DFT results

When melilite-type Sr2CoGe2O7 is calculated with r²SCAN+U, the maximum longitudinal piezoelectric coefficient d33 is 1.46 pC/N, the largest e33 over all crystal orientations is 0.08 C m⁻², the largest transverse piezoelectric stress coefficient e31,f of a film clamped in plane is 0.15 C m⁻², the dh is 0.0 pC/N and the maximum shear piezoelectric coefficient is 4.2 pC/N.